DFT results

r2SCAN+rVV10 gives GeS2(001) [P21/c] on AgScSe2(10-10) [P-3m1] a work of separation per unit area of 0.205 J/m^2, a shortest distance across the interface of 3.22 Å and an interfacial dipole energy of -0.397 eV.
r2SCAN predicts that ScMg2Ge (P4/mmm, No. 123) has a formation energy from the elements of -0.4 eV/atom.
r2SCAN gives Ca2Ni4InAs3 (P-4m2) a reflectance at a wavelength of 450 nm of 31 %, a reflectance at a wavelength of 550 nm of 47 %, a reflectance at a wavelength of 633 nm of 55 % and a reflectance at a wavelength of 650 nm of 55 %.
TASK gives C12H6N2O2S2 (P21/c, No. 14) (at 6 GPa) a directionally averaged hole effective mass (harmonic mean) of 1.776 m0.
r2SCAN gives Pd3Bi (Pmma, No. 51) an unscreened Drude plasma energy of 3.52 eV, a lowest principal unscreened plasma frequency of 3.06 eV, a −ε_1/ε_2 at 633 nm of 0.31, a solar absorptance α_s (opaque) of 36 %, a daylight transmission at 10 nm thickness of 23 % and an avg. Im ε_inter for λ from 800 to 2500 nm of 52.
r2SCAN gives Fe13Ge2 (P-1, No. 2) an elastic modulus c44 of 112 GPa, an elastic modulus c55 of 89.2 GPa, an elastic modulus c66 of 88.4 GPa, an elastic modulus c14 of 4.3 GPa, an elastic modulus c15 of 23.6 GPa and an elastic modulus c16 of -42.3 GPa.
PET-OMat-S (machine-learned potential) predicts that Pt6Cu3AlIn2 (C2/m, No. 12) has an average volume per atom of 15 Å^3/atom.
r2SCAN predicts that Zr2Mn5Sn3 (P4mm, No. 99) has a total magnetic moment per atom of 1.1 μB per atom.
a learned potential predicts that melt-quenched amorphous Si0.44Sr0.44Al0.12O1.5 has a mass density of 3.431 g/cm³, a number density (ρ_N) of 66.117 atoms/nm³ and a mean coordination number (CN) of cations of 5.284.
Experiment gives Al2SiO5 (P-1) a shear modulus of 96.6 GPa (kyanite, 298 K). Experiment gives Al2SiO5 (sillimanite, Pnma) a Young's modulus of 236 GPa (single crystal, isotropic average). r2SCAN gives kyanite (Al2SiO5) a modulus of elasticity in shear of 134 GPa and a Young's modulus of 327 GPa.
PET-OMat-S (machine-learned potential) predicts that Sn3S2BrCl (Cm, No. 8) (on the lattice of Pb3S2BrCl) (remark: without LO-TO splitting) has a maximum zone-center phonon frequency (no LO-TO splitting) of 245 cm^-1.
r2SCAN predicts that SrCuIn6 (P4/mmm, No. 123) has an optical dielectric constant (real part, 633 nm) of -8.1 and an imaginary dielectric function ε_2(633 nm) of 24.
r2SCAN+rVV10 predicts that CsGa2Bi2 (I4/mmm, No. 139) has a calculated band gap E_g of 0.0 eV.
r2SCAN gives Ta5N3 (C2/c, No. 15) a ρ of 15.54 g/cm³, a formation energy ΔE_cp relative to the most competing phases of 78 meV atom⁻¹, a cohesive energy of 7.81 eV/atom and a DOS(E_F) of 0.39 per eV per atom.
rev-vdW-DF2 gives the point defect V_Sb^{0} in RbMgSb (P4/nmm, No. 129) (48-atom cell) (remark: doubtful) a total spin magnetic moment of the cell of 0.499 Bohr magnetons and a largest atomic spin magnetic moment of 0.009 Bohr magnetons.
r2SCAN+rVV10 predicts that Cs5Br2Cl3 (C2/m) has an electric field gradient V_zz at Br of 0.96 ×10²¹ V/m², a quadrupole asymmetry parameter for bromine of 0.25, an unsigned quadrupole coupling constant (QCC) of Br of 7.20 MHz and a highest NQR transition frequency for Br of 3.64 MHz.
r2SCAN predicts that MnPt2Se6 (P-31m, No. 162) has a ρ of 7.28 g/cm³, a formation energy ΔE_cp relative to the most competing phases of 19 meV atom⁻¹ and a cohesive energy of 3.82 eV/atom.
r2SCAN gives Mg5Ag4Sn (P4/mmm, No. 123) an Im ε_inter at ħω = 0.5 eV of 92, an Im ε_inter at ħω = 0.75 eV of 75, an Im ε_inter at ħω = 1 eV of 45, an Im ε_inter at ħω = 1.25 eV of 21, an Im ε_inter at ħω = 1.5 eV of 20 and an Im ε_inter at ħω = 2 eV of 14.
r2SCAN predicts that Y2Cu2Sb (P4/mbm, No. 127) has an Im ε_inter at ħω = 0.5 eV of 23, an Im ε_inter at ħω = 0.75 eV of 28, an Im ε_inter at ħω = 1 eV of 39, an Im ε_inter at ħω = 1.25 eV of 34, an Im ε_inter at ħω = 1.5 eV of 25 and an Im ε_inter at ħω = 2 eV of 18.
r2SCAN with HSE06 band edges predicts that the point defect Mg_Lu in Lu3Ga5O12 (LuGG) (Ia-3d, No. 230) (in the growth that favours it most) (remark: further charges may be stable) has a defect formation energy at mid-gap of 1.18 eV.
r2SCAN shifted to the HSE06 gap predicts that CaZn(AsO4)F (C2/c) has an energy at which direct absorption first reaches 1 per micrometre of 6.06 eV, a calculated absorption threshold measured from the band-gap energy of 0.73 eV, an energy at which direct absorption first reaches 10 per micrometre of 6.68 eV, an α_dir(589 nm) of 0.00 per μm and a photovoltaic efficiency limit of a 0.5 μm film from direct optical transitions of 0.0 %.
r2SCAN gives Be2SeS (I-42d) a calculated band gap E_g of 3.3 eV.
PBEsol predicts that Ir2Si (Fm-3m) has a lowest zone-center optical phonon frequency (negative if imaginary) of 160.7 cm^-1.
r2SCAN predicts that CoSi on Si(110), with segregated Sc has a specific interface energy γ_i of 0.88 J/m^2.
r2SCAN predicts that Sc8Hf2Zr (C2/m, No. 12) has a total magnetic moment per atom of 0.0 μB per atom.
HSE06 predicts that C20H20Cl4CuN14 (P-1, No. 2) has a calculated band gap E_g of 2.9 eV.
optB88-vdW gives CoGa2O6 (Pnnm) (spins ferromagnetic) (remark: doubtful: it includes the strain energy of another functional's geometry) a formation energy from the elements of -1.3 eV/atom.
HSE06 predicts that BaSrY2O5 (P-1, No. 2) (P-1 order with 100% unlike pairs) has a ρ of 5.373 g/cm³, a mean nearest-neighbour distance of 2.314 Å, an a-axis lattice constant of 6.456 Å, a length of lattice vector b of 6.510 Å and a c-axis length of 8.182 Å.
r2SCAN gives NdCu3S3 (P-31m, No. 162) (remark: 4f moments left out) a total magnetic moment per atom of 0.0 μB per atom.
r2SCAN+rVV10 gives RbLiTl2Cl8 (R32) a m_e* (DOS) of 0.71 m0, an effective density of states at the conduction band edge at room temperature of 1.5e+19 per cm³, an energy difference between the first and second conduction bands of 0.30 eV, an effective mass of a hole (m*_h) of 2.7 m0, a m_h* (DOS) of 3.8 m0 and an effective density of states in the valence band at room temperature of 1.8e+20 per cm³.
r2SCAN predicts that KAl2BiO6 (R3, No. 146) (at 8 GPa) has a lowest zone-center optical phonon frequency (negative if imaginary) of 179.9 cm^-1.
r2SCAN+rVV10 with HSE06 band edges gives Fm-3m LiI(100) on Fm-3m ZrO2(111) an E_v(LiI) - E_v(ZrO2) of 2.43 eV and an E_c(LiI) - E_c(ZrO2) of 2.40 eV.